Computed values

PBEsol+DMFT run on ZnTi2O4 (Cmcm, No. 63), lattice parameters set to ZnAl2O4 values finished: computed bandgap energy = 0.00 eV
r2SCAN run on Gd4Te7 (P-42m) finished: computed bandgap energy = 0.00 eV
HSE06 run on Li2CoO2 (P-3m1, No. 164) finished: computed bandgap energy = 4.24 eV
HSE06 run on Dy3BiO3 (P-1) (remark: 4f levels left out) finished: computed bandgap energy = 0.49 eV
GW (G0W0 from PBEsol) run on SrLaAsS (R3m), (11-20) surface, 4.3 Å film finished: computed bandgap energy = 3.02 eV
r2SCAN run on Pt2PdIn (P2_1/m, No. 11) finished: computed bandgap energy = 0.00 eV
HSE06 run on LaBiZnFeO6 (Pc, No. 7) finished: computed bandgap energy = 1.01 eV
HSE06 run on SrZnSbI (R-3m, No. 166) finished: computed bandgap energy = 0.61 eV
r2SCAN run on U2Nb (P6/mmm, No. 191), spin-restricted finished: computed bandgap energy = 0.00 eV
HLE17 run on SiSeS (I212121) finished: computed bandgap energy = 3.09 eV
HSE06 run on CaAlIrO6 (P-31c, No. 163) finished: computed bandgap energy = 0.46 eV
rSCAN run on HfNb3O8 (R-3m, No. 166) finished: computed bandgap energy = 0.00 eV
HSE06 run on CdVCl4 (C2/m, No. 12) finished: computed bandgap energy = 3.40 eV
PBEsol run on BaGeP2 (I-42d), (110) surface, 10.2 Å film finished: computed bandgap energy = 1.03 eV
r²SCAN+rVV10 run on C20H22N2O (P1, No. 1) finished: computed bandgap energy = 3.48 eV
r²SCAN-L run on Ni2CuIn (P4/mmm) finished: computed bandgap energy = 0.00 eV
HSE06 run on PmRhTeO6 (P-31c) (remark: 4f levels left out) finished: computed bandgap energy = 4.04 eV
HSE06 run on Cs2LiTlBi2 (Ibam) finished: computed bandgap energy = 0.12 eV
HSE06 run on FeCoPd4Pt10 (C2/m, No. 12) finished: computed bandgap energy = 0.00 eV
r2SCAN run on V4Ga3Al (Pm, No. 6) finished: computed bandgap energy = 0.00 eV
HSE03 run on NiAs-type CoS (P63/mmc) finished: computed bandgap energy = 0.00 eV
HSE06 run on AuGaS2 (R-3m, No. 166) finished: computed bandgap energy = 1.52 eV
HSE06 run on ScPd2Mg2 (P-3m1), on the lattice of ScPd2In2 finished: computed bandgap energy = 0.00 eV
HSE06 run on Nb5AlSn2 (I4/mcm, No. 140), (1 0 1) surface, film 6.9 angstroms in thickness finished: computed bandgap energy = 0.00 eV
HSE06 run on TaNb (Pmm2, No. 25) finished: computed bandgap energy = 0.00 eV
DD-RSH-CAM with spin-orbit coupling run on LiAl2AsS2 (I-4m2, No. 119) finished: computed bandgap energy = 3.27 eV
r²SCAN-L run on Li2PbPH (Cmcm, No. 63) finished: computed bandgap energy = 0.00 eV
r²SCAN+U run on TlFeO3 (R3c) finished: computed bandgap energy = 1.05 eV
HSE06 run on C10H8CoN14 (C2/c, No. 15) finished: computed bandgap energy = 3.46 eV
r2SCAN run on SrIr2Al3 (Cmcm, No. 63) finished: computed bandgap energy = 0.00 eV
HSE06, corrected for spin-orbit coupling run on Tl4Ta2S11 (P-1, No. 2) finished: computed bandgap energy = 2.30 eV
HSE06 run on Sr4RuNbO8 (Cmmm, No. 65) finished: computed bandgap energy = 1.51 eV